Computed values

Crystal & Space group & System & Theory & Remark & Result & observed \\
\hline
SrZn2Ge2 & C2/m & - & r²SCAN & - & unscreened plasma energy of free electrons 1.74 eV; lowest plasmon 13.84 eV; sunlight absorbed by an opaque piece 45 %; daylight through a 10 nm film 18 %; width of hyperbolic range 0.00 eV; mean interband ε2 from 800 to 2500 nm 26 & - \\
TeOF2 & P21 & holes in the valence band & HSE06 + SOC & - & Seebeck coefficient at 600 K (doping 1e+18 per cm³) 715 μV/K; Seebeck coefficient at 600 K (doping 1e+19 per cm³) 517 μV/K; Seebeck coefficient at 600 K (doping 1e+20 per cm³) 320 μV/K; Seebeck coefficient at 600 K (doping 1e+21 per cm³) 135 μV/K & - \\
Y2ScSn2 & P4/mbm & - & r²SCAN & - & volume 26.9 Å³/atom & - \\
FeAsP & Pmn21 & at 300 K & r²SCAN & - & lattice thermal conductivity 37 W/(m K); isotopically pure lattice thermal conductivity 38 W/(m K); lattice thermal conductivity in 100 nm grains 22 W/(m K); lattice thermal diffusivity 15 mm²/s; isochoric heat capacity 2.57 MJ/(m³ K); heat capacity weighted anharmonic linewidth percent of frequency 0.27 & - \\
orthorhombic MgGeN2 & Pna21 & beryllium replacing germanium, sublattice concentration 1/8 & mBEEF & doubtful: it includes the strain energy of another functional's geometry & substitution energy 2.90 eV & - \\
C7H14O6P2 & C2/c & - & r2SCAN+rVV10 & - & electrons per atom (filled shells, C 2p) 3.0; band centre from the valence band top (filled shells, C 2p) -4.20 eV; electrons per atom (filled shells, H 1s) 0.7; band centre from the valence band top (filled shells, H 1s) -4.62 eV; electrons per atom (filled shells, P 3p) 1.3; band centre from the valence band top (filled shells, P 3p) -4.72 eV & - \\
Sr6TeSe5 & C2/m & - & r2SCAN+rVV10 & - & bulk over shear modulus 1.52; longitudinal sound speed 4.26 km/s; transverse sound speed 2.52 km/s; mean sound speed 2.79 km/s; Debye temperature 263 K; minimum lattice thermal conductivity 0.52 W/(m K) & - \\
KErO2 & R-3m & holes in the valence band & HSE & - & Seebeck coefficient at 900 K (doping 1e+18 per cm³) 881 μV/K; Seebeck coefficient at 900 K (doping 1e+19 per cm³) 683 μV/K; Seebeck coefficient at 900 K (doping 1e+20 per cm³) 485 μV/K; Seebeck coefficient at 900 K (doping 1e+21 per cm³) 291 μV/K & - \\
Y4Al3 & P6/mmm & - & r²SCAN & - & resistivity times mean free path along worst axis 26.0 ×10⁻¹⁶ Ω m² & - \\
Y3Cu2In & P4/mmm & - & r²SCAN & - & bulk modulus 70 GPa & - \\
Hf8Sb2As & C2/m & - & r²SCAN & - & quadrupole coupling size (As) 20.8 MHz; highest NQR line (As) 10.5 MHz & - \\
ZnPo & F-43m & - & r²SCAN & - & density 7.20 g/cm³; energy above competing phases -304 meV/atom; cohesive energy 2.14 eV/atom & density 7.2 g/cm³ (sphalerite) \\
Ca2(C2O4)(O2) & C2/m & (11-1) surface & r²SCAN & - & surface energy 0.32 J/m2 & Ca2(C2O4)(O2) (R-3c): surface energy 0.23 J/m² (single crystal, 298 K) \\
Ni6GaGe & P4/mmm & - & r²SCAN & - & interband ε2 (3 eV) 8.9; interband ε2 (5 eV) 7.7 & - \\
Sr4SbAs2 & I-42d & - & r2SCAN+rVV10 & - & unscreened plasma energy of free electrons 1.66 eV; lowest plasmon 12.64 eV; sunlight absorbed by an opaque piece 71 %; daylight through a 10 nm film 78 %; width of hyperbolic range 0.00 eV; mean interband ε2 from 800 to 2500 nm 7.1 & - \\
La2GaN3 & C2/c & gallium antisite on the lanthanum site, 8f site, fractional coordinates 0.24, 0.21, 0.85 & r2SCAN with HSE06 band edges & - & unpaired electrons (charge +1) 1; unpaired electrons (charge 0) 0.00; unpaired electrons (charge -1) 1; unpaired electrons (charge -2) 0.00 & - \\
RbCuMnS2 & I-4m2 & - & r²SCAN & - & quadrupole coupling size (Cu) 0.320 MHz; highest NQR line (Cu) 0.160 MHz; field gradient Vzz (Mn) 1.79 ×10²¹ V/m²; field gradient's asymmetry (Mn) 0.00; quadrupole coupling size (Mn) 14.3 MHz; highest NQR line (Mn) 4.28 MHz & - \\
chalcopyrite ZnGeP2 & I-42d & - & vdW-DF2 & - & lowest optical phonon at the zone centre (negative if imaginary) 92.45 cm⁻¹ & - \\
Ba2ZnSb2 & Cmc21 & for T = 300 K & r2SCAN+rVV10 & - & median free path (heat carriers) 16 nm; median speed (heat carriers) 1.6 km/s; median lifetime (heat carriers) 8.8 ps & - \\
Zr2GeTe & R3m & - & r²SCAN & - & net moment 0.00 μB/atom & - \\
MgNiF5 & C2/c & - & r2SCAN+U and HSE06 & - & static permittivity 7.5 & - \\
NbFeCoAl & F-43m & - & r2SCAN + SOC & - & magnetic anisotropy constant -0.88 MJ/m³; magnetic anisotropy energy -0.14 meV per magnetic atom & - \\
TiTaO4 & I41md & (310) surface, ending in 2 O over 2 O, TiTa and 2 O, from the bulk band edges & r2SCAN+U & - & surface electron affinity 3.92 eV & - \\
La11Mn3C18 (11-20) surface & R-3 & outermost layer a half-occupied layer of La, subsurface 3 C & r²SCAN & - & surface energy 1.17 J/m2 & - \\
LaMn6GaGe5 & Amm2 & - & r²SCAN & - & states at the Fermi level per eV per atom of its element (Ge 4p) 0.18 & - \\
Sc3Rh2 & P-3m1 & - & PET-OMat-S (machine-learned potential) & - & shear modulus (Hill average) 27.07 GPa; Young's modulus (Hill average) 74.61 GPa; elastic constant C11 140.3 GPa; elastic constant C12 83.19 GPa; elastic constant C13 87.10 GPa; elastic constant C33 125.0 GPa & - \\
ZrS3 & P21/m & -0.75% strain applied along the [001] axis & r2SCAN+D3(BJ) & - & calculated smallest direct gap 1.554 eV & unstrained ZrS3 (ZrSe3 type, P21/m): smallest direct gap 2.57 eV (single crystal, E perpendicular to b, optical absorption) \\
stannite-type Cu2ZnSiS4 & - & - & r²SCAN & - & hole mass (in the ab plane) 1.0 m_e; hole mass (along c) 0.91 m_e & - \\
La2CuTi3O10 & I-4m2 & - & r²SCAN & has imaginary modes; without LO-TO splitting & top optical phonon 792 cm-1 & - \\
Pd8Pt & I4/mmm & - & HSE & - & calculated band gap 0.00 eV & - \\
IrO2(100)/CdZnTe2(112) [zincblende (110)], coincidence cell 3 & - & - & r2SCAN+rVV10 & - & shortest distance across 1.94 Å; interface dipole 1.15 eV & - \\
ordered PtS0.5Se1.5 & - & neutral selenium monovacancy (site 1 of 6) in a sheet, supercell size: 36 atoms & WC & - & calculated widest gap near the Fermi level 0.621 eV; calculated gap between filled and empty levels 0.621 eV & - \\